Formula & Symmetry & Functional & Result & measured \\
\hline
AgGaSnSe$_4$ & I$\bar{4}$, #82 & AMSET without the carriers' screening of phonons (r2SCAN's bands fitted to HSE06's, with spin-orbit coupling) & p-type carrier mobility at 600 K computed with AMSET 8 cm2/V·s; (S²σ)_max for hole doping (AMSET, T = 600 K) 8.5 μW/(cm K²); p-type Seebeck coefficient S (10¹⁹ cm⁻³, 600 K, AMSET) 446 uV/K; maximum p-type thermoelectric figure of merit at 600 K (assumed κ$_L$) 0.39; second-best-axis μ$_p$ at 600 K computed with AMSET 8 cm2/V·s; polar optical phonon scattering rate of holes in the pure crystal at 600 K 173.0 per ps & - \\
K$_{15}$Sc$_7$Ir$_8$O$_{30}$ & C2/m, #12 & HSE06 & cell volume per atom 13.2 Å3/atom & - \\
Ba5Re3O15Cl & P63cm & r2SCAN shifted to the HSE06 gap & refractive index in the long-wavelength limit 2.00; optical dielectric constant 4.01; refractive index at 589 nm 2.06; long-wavelength birefringence 0.072; birefringence Δn at 589 nm 0.086; ν$_d$ 25 & - \\
MgGeN$_2$ & I$\bar{4}$2d, #122 & r2SCAN+rVV10 & ρ$_{calc}$ 4.45 g/cm3; ΔE vs. competing phases 26 meV per atom; crystal binding energy relative to isolated atoms 4.63 eV atom⁻¹ & MgGeN2 (Pna21): density = 4.41 g/cm³ (X-ray density, X-ray powder diffraction) \\